Simulation summary

r2SCAN predicts that SrMoF6 (space group R-3) has a magnetic moment of 0.25 μ_B/atom.
r2SCAN predicts that Ti2NiIrCu2Al2 (space group P-4m2) has a reflectance at a wavelength of 450 nm of 44 %, a reflectance at a wavelength of 550 nm of 47 %, a reflectance at a wavelength of 633 nm of 54 % and a reflectance at a wavelength of 650 nm of 53 %.
r2SCAN predicts that Ba2Cu2In (space group C2/c) has a Cu quadrupolar coupling magnitude of 35.9 MHz, a highest-frequency Cu NQR line of 18.2 MHz, a Vzz(In) of 3.95 ×10²¹ V/m², an asymmetry parameter η of the In EFG tensor of 0.14, an In quadrupolar coupling magnitude of 73.8 MHz and a highest-frequency In NQR line of 12.3 MHz.
HSE06+D3 predicts that C10H6O2 (space group P-1) (pressure: 0.5 GPa) has a theoretical minimum direct energy gap of 3.767 eV.